Formula  Functional  Remark  Bulk static dielectric constant of the film material along the film normal  Optical permittivity ε<sub>opt</sub> of the film material (bulk crystal, along the film normal)
cubic ZrO<sub>2</sub>(111)/monolayer MoTe<sub>2</sub> interface  r²SCAN+rVV10  this method missed its lab check  37.8  5.33
cubic HfO<sub>2</sub>(110) (distorted by relaxation)/fcc Al(110) interface  r²SCAN+rVV10  this method missed its lab check  31.9  4.93